First-principles data

r2SCAN and r2SCAN+rVV10 gives rhombohedral yttrium oxide chloride a highest LO frequency of the IR-active modes of 580 cm⁻¹.